Simulation summary

SnZrO$_{4}$ (C2/c), hole carriers by HSE06 + SOC -> Seebeck coefficient at 900 K and a carrier concentration of 1e+18 cm⁻³ 881 μV/K, Seebeck coefficient at 900 K and a carrier concentration of 1e+19 cm⁻³ 683 μV/K, Seebeck coefficient at 900 K and a carrier concentration of 1e+20 cm⁻³ 485 μV/K, Seebeck coefficient at 900 K and a carrier concentration of 1e+21 cm⁻³ 294 μV/K
Rh$_{3}$La$_{2}$As (R$\bar{3}$m) by r²SCAN -> Fermi-level density of states 0.65 per eV per atom